Task: estimate the r2SCAN result for TlPb₂NpO₈ in #65.
Answer: ρλ along the worst axis 81.4 ×10⁻¹⁶ Ω m² and spin polarization P of the electric current 10 %

Q: What does r2SCAN give for CaRhSn in #129?
A: The ρλ along the worst axis is 22.9 ×10⁻¹⁶ Ω m².

Task: estimate the r2SCAN result for NiPd₄Cu in #123.
Answer: ρλ along the worst axis 11.8 ×10⁻¹⁶ Ω m² and spin polarization P of the electric current 20 %

Q: What does r2SCAN give for Sc5Si2S2 in Cmce?
A: The ρλ along the worst axis is 29.4 ×10⁻¹⁶ Ω m² and the spin polarization P of the electric current is 11 %.

Q: What does r2SCAN give for Sr₃In₃Ga₈ in #71?
A: The ρλ along the worst axis is 30.1 ×10⁻¹⁶ Ω m².

Task: estimate the r2SCAN result for PtInTe in #29.
Answer: ρλ along the worst axis 30.5 ×10⁻¹⁶ Ω m²

Task: estimate the r2SCAN result for YFe₃Ga₂ in #191.
Answer: ρλ along the worst axis 23.7 ×10⁻¹⁶ Ω m² and spin polarization P of the electric current 59 %

Q: What does r2SCAN give for PdAu₂ in #12?
A: The ρλ along the worst axis is 12.7 ×10⁻¹⁶ Ω m².

Task: estimate the r2SCAN result for Sr₂InGa₄Al₃ in #115.
Answer: ρλ along the worst axis 66.2 ×10⁻¹⁶ Ω m²

Q: What does r2SCAN give for Pd₁₂InSb₃ in #123?
A: The ρλ along the worst axis is 28.6 ×10⁻¹⁶ Ω m².

Task: estimate the r2SCAN result for discandium carbide in #63.
Answer: ρλ along the worst axis 62.4 ×10⁻¹⁶ Ω m² and spin polarization P of the electric current -19 %

Task: estimate the r2SCAN result for Sc8Ru2Au in Imm2.
Answer: ρλ along the worst axis 72.7 ×10⁻¹⁶ Ω m²